PbTiWO6 [P2_1/c]
functional: Meep, on r2SCAN with the gap of HSE06
efficiency of a flat lens's zone at 532 nm: 65 %